Calculated properties

| formula | symmetry | functional | result |
|---|---|---|---|
| intermetallic MnRhZn | No. 8 | r2SCAN meta-GGA | plasma frequency ω_p 4.15 eV; Fermi-surface rms average of v_F 5.13 ×10⁵ m/s; ρ_0 × λ 15.2 ×10⁻¹⁶ Ω m²; minimum unscreened plasma frequency 2.53 eV; ω_p,max 4.81 eV; product of resistivity and electron mean free path along the most favourable axis 11.1 ×10⁻¹⁶ Ω m² |
| intermetallic V4Ru5Zn | No. 123 | r2SCAN meta-GGA | plasma frequency ω_p 3.76 eV; Fermi-surface rms average of v_F 3.15 ×10⁵ m/s; ρ_0 × λ 12.7 ×10⁻¹⁶ Ω m²; minimum unscreened plasma frequency 1.72 eV; ω_p,max 4.44 eV; product of resistivity and electron mean free path along the most favourable axis 9.07 ×10⁻¹⁶ Ω m² |
| intermetallic Sc4PdGa3 | No. 25 | r2SCAN meta-GGA | plasma frequency ω_p 2.96 eV; Fermi-surface rms average of v_F 3.34 ×10⁵ m/s; ρ_0 × λ 20.7 ×10⁻¹⁶ Ω m²; minimum unscreened plasma frequency 1.70 eV; ω_p,max 4.26 eV; product of resistivity and electron mean free path along the most favourable axis 10.9 ×10⁻¹⁶ Ω m² |
| intermetallic Ti4FeCo5 | No. 123 | r2SCAN meta-GGA | plasma frequency ω_p 3.76 eV; Fermi-surface rms average of v_F 3.92 ×10⁵ m/s; ρ_0 × λ 14.5 ×10⁻¹⁶ Ω m²; minimum unscreened plasma frequency 3.74 eV; ω_p,max 3.79 eV; product of resistivity and electron mean free path along the most favourable axis 14.3 ×10⁻¹⁶ Ω m² |
| Pt2B | Pnma | r2SCAN meta-GGA | plasma frequency ω_p 5.57 eV; Fermi-surface rms average of v_F 7.22 ×10⁵ m/s; ρ_0 × λ 12.1 ×10⁻¹⁶ Ω m²; minimum unscreened plasma frequency 4.82 eV; ω_p,max 6.23 eV; product of resistivity and electron mean free path along the most favourable axis 9.88 ×10⁻¹⁶ Ω m² |
| Pt6Ca2GeAs | No. 59 | r2SCAN meta-GGA | plasma frequency ω_p 3.53 eV; Fermi-surface rms average of v_F 4.47 ×10⁵ m/s; ρ_0 × λ 19.9 ×10⁻¹⁶ Ω m²; minimum unscreened plasma frequency 3.24 eV; ω_p,max 3.95 eV; product of resistivity and electron mean free path along the most favourable axis 17.0 ×10⁻¹⁶ Ω m² |
| YTe2 (yttrium telluride) | No. 129 | r2SCAN+rVV10 | plasma frequency ω_p 4.97 eV; Fermi-surface rms average of v_F 13.3 ×10⁵ m/s; ρ_0 × λ 27.3 ×10⁻¹⁶ Ω m²; minimum unscreened plasma frequency 0.28 eV; ω_p,max 6.08 eV; product of resistivity and electron mean free path along the most favourable axis 18.2 ×10⁻¹⁶ Ω m² |
| intermetallic La2Cu2In | No. 55 | r2SCAN meta-GGA | plasma frequency ω_p 2.62 eV; Fermi-surface rms average of v_F 2.84 ×10⁵ m/s; ρ_0 × λ 21.7 ×10⁻¹⁶ Ω m²; minimum unscreened plasma frequency 2.07 eV; ω_p,max 3.25 eV; product of resistivity and electron mean free path along the most favourable axis 15.3 ×10⁻¹⁶ Ω m² |
| Zr2Co3Ge | R-3m | r2SCAN meta-GGA | plasma frequency ω_p 3.84 eV; Fermi-surface rms average of v_F 3.64 ×10⁵ m/s; ρ_0 × λ 13.0 ×10⁻¹⁶ Ω m²; minimum unscreened plasma frequency 3.05 eV; ω_p,max 5.07 eV; product of resistivity and electron mean free path along the most favourable axis 8.20 ×10⁻¹⁶ Ω m² |
| Np2N3 (neptunium nitride) | No. 206 | r2SCAN meta-GGA | plasma frequency ω_p 0.57 eV; Fermi-surface rms average of v_F 0.85 ×10⁵ m/s; ρ_0 × λ 140 ×10⁻¹⁶ Ω m²; spin polarization of the current 100 % |
| intermetallic Mg5NbRh6 | No. 65 | r2SCAN meta-GGA | plasma frequency ω_p 4.75 eV; Fermi-surface rms average of v_F 5.76 ×10⁵ m/s; ρ_0 × λ 13.2 ×10⁻¹⁶ Ω m²; minimum unscreened plasma frequency 4.51 eV; ω_p,max 5.12 eV; product of resistivity and electron mean free path along the most favourable axis 11.6 ×10⁻¹⁶ Ω m² |
| Rh2IrPt | P4/mmm | r2SCAN meta-GGA | plasma frequency ω_p 7.70 eV; Fermi-surface rms average of v_F 5.55 ×10⁵ m/s; ρ_0 × λ 4.89 ×10⁻¹⁶ Ω m²; minimum unscreened plasma frequency 6.68 eV; ω_p,max 8.17 eV; product of resistivity and electron mean free path along the most favourable axis 4.34 ×10⁻¹⁶ Ω m² |